Simulation summary

* Mg₂ZnTe₃ (Cc): QSGW Eg^dir (QSGW) 3.97 eV